cesium copper hafnium telluride (CsCuHfTe₃) in Cmcm, no. 63 by r2SCAN+rVV10 → density 6.64 g/cm³, cohesive energy 4.11 eV/atom